Au2Y3 in P4/mbm by r²SCAN => magnetic moment 0.00 μB/formula unit
BeV6P in Pm-3 by PBE => magnetic moment 0.00 μB/formula unit
RhH (rhodium monohydride) in Fm-3m by r²SCAN => magnetic moment 0.7 μB/formula unit
AgGdMg2 in I4/mmm by HSE12s => magnetic moment 0.00 μB/formula unit
MnCo2Pd in P4mm by HLE17 (remark: another spin order may be lower) => magnetic moment 7.68 μB/formula unit
H3BOF4 in Cc by PBE => magnetic moment 0.00 μB/formula unit
Cu2NiCo3 in P4mm by PBEsol+SOC (remark: another spin order may be lower) => magnetic moment 5.34 μB/formula unit
MnCu3AlB in Aem2 by r²SCAN => magnetic moment 0.00 μB/formula unit